Task: estimate the DFT-r2SCAN result for V_In^0 in L12 Ag3In (indium chemical potential at its upper limit).
Answer: defect formation energy 0.83 eV

Task: estimate the MS-B86bl result for V_Pb^0 (site 2 of 4) in Pb4Cd3S5Te2 [P1] (supercell size: 28 atoms, reference: pure elements) (remark: doubtful: it includes the strain energy of another functional's geometry).
Answer: defect formation energy 1.32 eV